First-principles data

| crystal | symmetry | case | theory | lattice thermal conductivity within one 100 nm grain (a) [W/(m K)] | lattice thermal conductivity within one 100 nm grain (b) [W/(m K)] | lattice thermal conductivity within one 100 nm grain (c) [W/(m K)] |
|---|---|---|---|---|---|---|
| Ca₂BiInO₆ | P2₁/c, #14 | T = 300 K | r²SCAN | 2.0 | 2.1 | 2.2 |
| MgMn₂(BO₃)₂ | R3̄, #148 | T = 600 K | r2SCAN+U | 2.3 | 2.3 | 1.9 |
| Rb₂K₂BeAs₂ | R3̄m, #166 | T = 300 K | r2SCAN+rVV10 | 0.93 | 0.93 | 0.87 |
| PtSiS | Pca21 | at 600 K | r²SCAN | 9.0 | 6.3 | 9.7 |
| CaMn3O(PO4)3 | P21/m | at 600 K | r2SCAN+U | 0.95 | 2.2 | 1.3 |
| Ag₂CuFeO₄ | P2/m, #10 | T = 300 K | r2SCAN+U | 12 | 13 | 14 |
| Ca₂AlCrO₅ | Ima2, #46 | T = 600 K | r2SCAN+U | 2.5 | 2.6 | 2.8 |
| BiCrTiO6 | P42nm | at 600 K | r2SCAN+U | 3.5 | 3.5 | 3.5 |
| AuAsO₃ | C2/m, #12 | T = 600 K | r²SCAN | 5.7 | 5.0 | 5.2 |
| SnGeSe4 | P-42c | at 600 K | r2SCAN+rVV10 | 0.67 | 0.67 | 0.82 |
| AlSiTe | R3̄m, #166 | T = 600 K | r2SCAN+rVV10 | 8.8 | 8.8 | 0.60 |
| Cs3Ga2F9 | P63/mmc | at 300 K | r²SCAN | 0.76 | 0.76 | 0.93 |
| In₂IrO₆ | Pnnm, #58 | T = 300 K | r²SCAN | 2.3 | 5.0 | 3.8 |
| ZnCoTeO₆ | P3̄1c, #163 | T = 300 K | r2SCAN+U | 5.0 | 5.0 | 3.0 |
| kesterite Cu₂MgSnSe₄ | - | T = 300 K | r²SCAN | 2.0 | 2.0 | 2.0 |